Computed values

HfCu4Zn intermetallic in #216 / DFT-HSE06 / unit-cell volume (Z = 4): 331.0 Å³ / volume per atom: 13.79 Å³
TiWN2 in P4/mmm / DFT-r2SCAN / unit-cell volume (4 atoms): 39.16 Å³
LiMg2Hf2TaN6 in Fddd / DFT-PBEsol / unit-cell volume (96 atoms): 1026 Å³
Cd6S3SeTe2 in #8 / DFT-PBEsol / unit-cell volume: 680.3 Å³ / number of atoms in the cell: 24
MgHg4STe4 in Imm2 / DFT-HSE06 / unit-cell volume: 653.1 Å³ / number of atoms in the cell: 20 / volume per atom: 32.65 Å³
BiSbSe3 in #2 / DFT-r2SCAN / unit-cell volume (20 atoms): 621.8 Å³ / volume per atom: 31.09 Å³
pyrochlore-type In2Si2O7 / rSCAN / unit-cell volume (88 atoms): 838.2 Å³
Li2Mn3F8 (lithium manganese fluoride) in #212 / r2SCAN+U / unit-cell volume: 636.5 Å³ / number of atoms in the cell: 52